formula	symmetry	system	method	result
rhombohedral FeGaF6	R-3, no. 148	at T = 600 K	r²SCAN+U	κ$_L$ along a in a single 100 nm grain 3.3 W/(m K); intragranular κ$_{lat}$ along the b axis (grain size 100 nm) 3.3 W/(m K); single-grain lattice thermal conductivity κ$_l$ (c axis, 100 nm grain) 4.4 W/(m K)
Cr$_4$CoIr$_3$ intermetallic	I4/mmm, tetragonal	-	r2SCAN	absolute value of the nuclear quadrupole coupling constant of cobalt 38.1 MHz; highest Co NQR frequency 8.08 MHz
AgZnGaS3	Cm	F on S's site, site 2a at 0.5 0 0.7	HSE06	trap level E$_t$ − E$_v$ (-/+) 1.70 eV; trap depth E$_c$ − E$_t$ (-/+) 0.23 eV
Ca$_2$Pt$_3$AuAl$_4$ intermetallic	P-4m2, tetragonal	-	r2SCAN	bulk elastic modulus 107 GPa